{"formula": "TiCu3", "sg": "P4/mmm", "xc": "PBEsol+DMFT", "Sommerfeld parameter γ [mJ/(mol K²)]": 24.088}
{"formula": "Y8CoGa3", "sg": "P63mc", "xc": "DFT (r2SCAN)", "energy above the hull (EAH) [meV/atom]": 0.0, "atomisation energy per atom [eV per atom]": 4.29, "density of states at the Fermi energy [per eV per atom]": 0.06, "bare Sommerfeld coefficient [mJ/(mol K²)]": 1.7, "theoretical density [g/cm³]": 5.34}
{"formula": "Cu3Sn with Zn on 9 of 30 Cu sites", "xc": "DFT (r2SCAN)", "remark": "it fails the test of stability", "excess volume relative to the pure elements [%]": -5.65, "formation energy (E_form) [eV/atom]": 0.0330, "E(compound) − E(competing phases) [eV/atom]": 0.10}
{"formula": "CuAg", "sg": "P-6m2", "xc": "DFT (PBEsol)", "entropy at 298.15 K [J/(mol K)]": 78.28}